Calculated properties

When TiS3 in P21/m is calculated with DD-RSH-CAM, the computed DD-RSH-CAM direct–fundamental gap difference E_g,dir − E_g is 0.03 eV.